Simulation summary

Within HSE06, monoclinic BiScIn₂S₆ (space group P2₁/m) is found to have a computed 1L band gap of 0.83 eV.
Ag2CuTaTe4 (space group P-42m) was studied in r2SCAN+rVV10 and r2SCAN (remark: signs depend on the cell's orientation), where its d14 equals 6.7 pC/N and its d36 equals 11.3 pC/N.
Within r2SCAN+rVV10, monoclinic C₁₇H₁₅BrF₃NO₃ (space group P2₁) is found to have a shortest H–O bond length of 0.97 Å, a shortest C–H bond length of 1.08 Å, a shortest O–N bond length of 1.22 Å, a shortest C–F bond length of 1.34 Å, a nearest-neighbour C–C distance of 1.39 Å and a shortest C–Br bond length of 1.90 Å.
Within HSE06+SOC, the junction between In₀.₈₇₅Al₀.₁₂₅As₀.₈₁₂₅P₀.₁₈₇₅ and InₓAl₁₋ₓAs (x = 0.6875) (substrate: GaAs₀.₂₅Sb₀.₇₅(001)) is found to have a CBO (In₀.₆₈₇₅Al₀.₃₁₂₅As − In₀.₈₇₅Al₀.₁₂₅As₀.₈₁₂₅P₀.₁₈₇₅) of 0.159 eV, a VBO (In₀.₈₇₅Al₀.₁₂₅As₀.₈₁₂₅P₀.₁₈₇₅ − In₀.₆₈₇₅Al₀.₃₁₂₅As) of 0.004 eV, a computed Eg(In₀.₈₇₅Al₀.₁₂₅As₀.₈₁₂₅P₀.₁₈₇₅) of 0.751 eV and a computed Eg(In₀.₆₈₇₅Al₀.₃₁₂₅As) of 0.914 eV.
Within r2SCAN with HSE06 band edges, Nb on Ti's site in Ti3GeO8 (space group C222) (site 4k at 0.25 0.25 0.75) (remark: further charges may be stable) is found to have a no. of unpaired electrons for defect charge +1 of 0.00 and a no. of unpaired electrons for defect charge 0 of 1.
Within r2SCAN+U, rhombohedral BCAO (space group R-3) (remark: without LO-TO splitting) is found to have a top zone-centre optical mode of 903 1/cm.
Ta2Nb2MoP5 (space group P-6m2) (P-6m2 order with 20% unlike pairs) was studied in PBEsol, where its electronic DOS in a window of about ±0.4 eV centered on the Fermi energy equals 0.298 states/eV per atom and its relative energy vs. the P-6m2 ordering with 13% heteroatomic pairs equals -3.446 meV/atom.
monoclinic KYBeF₆ (space group P2₁/m) (300 K) was studied in r2SCAN, where its lattice thermal conductivity κL for 100 nm grains equals 1.2 W/mK and its volumetric heat capacity at constant volume equals 2.56 MJ/(m³ K).